Calculated properties

Task: estimate the r²SCAN+rVV10 result for Zr₃AlO in Pm-3m.
Answer: enthalpy of formation -1.30 eV per atom

Q: What does r2SCAN meta-GGA give for Na4Rh3IrS8 in R-3m?
A: The enthalpy of formation is -0.91 eV per atom.

Task: estimate the r2SCAN meta-GGA result for V₄W₃Mo₄ in C2/m.
Answer: enthalpy of formation -0.10 eV per atom

Task: estimate the GGA-PBEsol result for Pt₃CuAl₂ in P4/mmm.
Answer: enthalpy of formation -0.77 eV per atom

Task: estimate the SOGGA11 result for CoAlGe in P4/nmm.
Answer: enthalpy of formation -0.44 eV per atom

Task: estimate the r2SCAN meta-GGA result for Mg₃ZrRh₂ in Amm2.
Answer: enthalpy of formation -0.47 eV per atom

Task: estimate the r2SCAN meta-GGA result for VRuIrGa in F-43m.
Answer: enthalpy of formation -0.53 eV per atom

Q: What does r2SCAN meta-GGA give for Pt₃Au₂ in R-3m?
A: The enthalpy of formation is 0.03 eV per atom.

Task: estimate the r²SCAN+rVV10 result for Y₄AsTe₃ in I4/mmm.
Answer: enthalpy of formation -1.63 eV per atom

Q: What does r2SCAN meta-GGA give for Ba₃Pt₄In₄ in Immm?
A: The enthalpy of formation is -0.83 eV per atom.

Q: What does r²SCAN+U+rVV10 give for Na2AgCrBr6 in R3?
A: The enthalpy of formation is -1.16 eV per atom.

Task: estimate the r²SCAN+rVV10 result for Rb₃Ce₃PuS₈ in R-3m.
Answer: enthalpy of formation -2.06 eV per atom

Q: What does r2SCAN meta-GGA give for Mg₃ZrNi₄ in P4/mmm?
A: The enthalpy of formation is -0.16 eV per atom.

Q: What does r²SCAN+SOC give for HfTi₂IrAu₂Al₃ in Amm2?
A: The enthalpy of formation is -0.76 eV per atom.

Q: What does r²SCAN+rVV10 give for Rb₄UPu₃Te₈ in R-3m?
A: The enthalpy of formation is -1.41 eV per atom.

Task: estimate the SevenNet-0 (machine-learned potential) result for FePtMn₂Co₂Ni₂ in Amm2 (superlattice with a 1 + 1 repeat).
Answer: enthalpy of formation -0.05 eV per atom

Task: estimate the revPBE+D3 result for pyrite-type silicon diphosphide in Pa-3.
Answer: enthalpy of formation -0.29 eV per atom

Q: What does r2SCAN meta-GGA give for CrPt₃ in Pmmn (remark: not the ground state; doubtful: it includes the strain energy of another functional's geometry)?
A: The enthalpy of formation is -0.18 eV per atom.

Q: What does revPBE+D3 give for Tl2SeO4 in Pnma (remark: D3 may have made this false)?
A: The enthalpy of formation is -0.93 eV per atom.
Experimentally, Tl2SeO4 (Pnma) has a formation enthalpy of -151 kcal/mol (298 K).

Task: estimate the r2SCAN meta-GGA result for LaIrGe3 in I4mm.
Answer: enthalpy of formation -0.77 eV per atom

Task: estimate the r²SCAN+rVV10 result for Tl₂AgCaBr₅ in Cmc2₁.
Answer: enthalpy of formation -1.29 eV per atom

Task: estimate the DFT-LDA result for Ca2MgSbAs in Cmc21.
Answer: enthalpy of formation -1.02 eV per atom

Task: estimate the r²SCAN+rVV10 result for vacancy-ordered double perovskite cesium tellurium bromide in Fm-3m.
Answer: enthalpy of formation -1.25 eV per atom

Task: estimate the PET-OMat-S (machine-learned potential) result for In₃P₂Sb in Pmm2.
Answer: enthalpy of formation -0.15 eV per atom